Computed values

Compound  Symmetry  Method  Bulk modulus −V(∂P/∂V) [GPa]  observed
La₅Sn₃C  P6₃/mcm, #193  r²SCAN  56.1  -
BaPt₃P₂  C2/m, #12  r²SCAN  103  -
Co2PtSn4  R-3m  r²SCAN  103  -
Y7Pd2Zn  P4/mbm  r²SCAN  56.7  -
2H-VTe2  P63/mmc  r²SCAN+rVV10  31.0  -
Sr₄YMg₅  P4/mmm, #123  r²SCAN  23.8  -
tungsten trioxide  P6₃/mcm, #193  r²SCAN  140  WO3 (P21/c): bulk modulus = 27 GPa
InTa₄Se₄S₄  F4̄3m, #216  r²SCAN  72.9  -
AgPdV₂S₄  P3̄m1, #164  r²SCAN  65.4  -
Sr₅Au₂Sn  I4/mcm, #140  r²SCAN  30.4  -
Ba₂Nb₂O₇  Cmc2₁, #36  r²SCAN  55.1  -
Nd₂B₅  C2/c, #15  r²SCAN  119  -
ZnCo4O8  C2/m  r²SCAN+U  107  -
Sn₃As₄  P4̄3m, #215  r²SCAN+rVV10  44.9  -
Sr3Mo2N6  Imm2  r²SCAN  37.1  -
TaV₃Ga₂C₂  P3m1, #156  r²SCAN  191  -
Ag₂HfAs₂O₆  C2/m, #12  r²SCAN  35.6  -